Calculated properties

| Formula | Space group | Case | Method | Result |
|---|---|---|---|---|
| ordered NiS₀.₅Te₀.₅ | No. 115 | in the unit cell of Cu₂STe | PBEsol+DMFT | largest persistent d-electron local moment in the paramagnet 0.226 μB; largest instantaneous d-electron local moment 1.081 μB; m*/m_band 1.615 |
| Zr₂MoGe₂Si₄ | No. 5 | pressurized to 6 GPa | PBEsol+DMFT | largest persistent d-electron local moment in the paramagnet 0.031 μB; largest instantaneous d-electron local moment 1.728 μB; m*/m_band 1.028 |
| Hf₄Ru₃Co | No. 47 | biaxially strained by -1% in the (001) plane | PBEsol+DMFT | largest persistent d-electron local moment in the paramagnet 0.558 μB; largest instantaneous d-electron local moment 1.505 μB; m*/m_band 1.505 |
| Fe₃Co₃Pt₂ | No. 99 | - | PBEsol+DMFT | largest persistent d-electron local moment in the paramagnet 2.440 μB; largest instantaneous d-electron local moment 2.719 μB |
| epsilon-titanium(II) oxide | - | biaxially strained by -1.6% in the (101̄0) plane | PBEsol+DMFT | largest persistent d-electron local moment in the paramagnet 0.100 μB; largest instantaneous d-electron local moment 1.480 μB; m*/m_band 1.206 |
| Co4AuSn5 | P4/mmm | - | PBEsol+DMFT | largest persistent d-electron local moment in the paramagnet 0.390 μB; largest instantaneous d-electron local moment 1.403 μB; m*/m_band 1.619 |
| CrAg₇ | No. 225 | V_Ag⁰ (next to 12 Ag), cell size N_atoms = 32 | PBEsol+DMFT | largest persistent d-electron local moment in the paramagnet 4.631 μB; largest instantaneous d-electron local moment 4.673 μB |
| Zr₂FeAl₃ | No. 166 | Hf_Zr, 1 out of 8 | PBEsol+DMFT | largest persistent d-electron local moment in the paramagnet 1.357 μB; largest instantaneous d-electron local moment 2.135 μB |
| Rh₃ReAs₄ | No. 6 | - | PBEsol+DMFT | largest persistent d-electron local moment in the paramagnet 0.051 μB; largest instantaneous d-electron local moment 1.193 μB; m*/m_band 1.054 |
| TaCo4Al3 | I4/mmm | Zn substituting for Al (site 2 of 2), 1 in 12 | PBEsol+DMFT | largest persistent d-electron local moment in the paramagnet 0.342 μB; largest instantaneous d-electron local moment 1.394 μB |
| W₃Ti | No. 223 | - | PBEsol+DMFT | largest persistent d-electron local moment in the paramagnet 0.206 μB; largest instantaneous d-electron local moment 1.580 μB; m*/m_band 1.092 |
| MnAu₂Sn | No. 225 | - | PBEsol+DMFT | largest persistent d-electron local moment in the paramagnet 3.793 μB; largest instantaneous d-electron local moment 3.876 μB |